DFT (r2SCAN) gives USbS (space group P4/nmm) a mean interband ε2 from 800 to 2500 nm of 20.
DFT (r2SCAN) gives YScIr2Ge4 (space group Immm) a mean interband ε2 from 800 to 2500 nm of 25.
DFT (r2SCAN) predicts that Sr3Cu2P4 (space group No. 12) has a mean interband ε2 from 800 to 2500 nm of 17.
DFT (r2SCAN) predicts that YCuIn (space group P-62m) has a mean interband ε2 from 800 to 2500 nm of 33.